According to DFT (r2SCAN), SrMg2Au2 [P4/mmm] has a width of the hyperbolic region of 0.00 eV and an average interband contribution to Im(ε) in the 800–2500 nm range of 32.
At the r2SCAN-L level, Ta5Mo4 [I4/mmm] shows a DOS near EF (about ±0.2 eV) of 0.721 states/eV per atom.
At the hybrid DFT (HSE06) level, Y13Ir3O24 [R-3] shows a V/N of 14 Å3/atom.
According to DFT (r2SCAN), CaPd4Ga2 [P42/mnm] has a V/N of 17 Å3/atom.